[r2SCAN linear response, mean field] Cs3Mn2Fe4As6 [Immm], transition: Néel: mean-field T_N from linear-response exchange constants = 1555 K
[r2SCAN linear response, mean field] LuFeO3 [R3c]: mean-field T_N from linear-response exchange constants = 863 K
[r2SCAN linear response, mean field] Na2CoS2 [Ibam], transition: Néel: mean-field T_N from linear-response exchange constants = 480 K
[r2SCAN linear response, mean field] Ca3Co2O5Br2 [I4/mmm]: mean-field T_N from linear-response exchange constants = 1282 K
[PBE+U linear response, mean field] chalcopyrite AgFeSe2, transition: Néel: mean-field T_N from linear-response exchange constants = 965 K
[r2SCAN linear response, mean field] CsV2HS2 [P4/mmm], transition: Néel: mean-field T_N from linear-response exchange constants = 1594 K
[r2SCAN linear response, mean field] KVWCl6 [P1], transition: Néel: mean-field T_N from linear-response exchange constants = 563 K
[r2SCAN linear response, mean field] Rb2NiF5 [P4/mmm]: mean-field T_N from linear-response exchange constants = 371 K
[r2SCAN linear response, mean field] RbFeF4 [P4/mmm], transition: Néel: mean-field T_N from linear-response exchange constants = 538 K
[r2SCAN linear response, mean field] Ca3CuO2F4 [P4/mmm]: mean-field T_N from linear-response exchange constants = 373 K
[r2SCAN linear response, mean field] cubic CsFeO2: mean-field T_N from linear-response exchange constants = 1837 K